Computed values

- tetragonal InHf2Ti (space group P4/mmm): PBEsol+DMFT electronic heat capacity coefficient γ 10.928 mJ/(mol K²)
- cubic Mg3InN (space group Pm-3m): r2SCAN energy above hull 99 meV/atom, cohesive energy 2.89 eV/atom, states at Fermi level 0.26 per eV per atom, unenhanced Sommerfeld coefficient 3.05 mJ/(mol K²), density 4.04 g/cm³
- trigonal Nb2MoSe2Te4 (space group P3m1): PBEsol+DMFT electronic heat capacity coefficient γ 25.749 mJ/(mol K²)
- cubic MgScNi4 (space group F-43m): PBEsol+DMFT electronic heat capacity coefficient γ 12.186 mJ/(mol K²)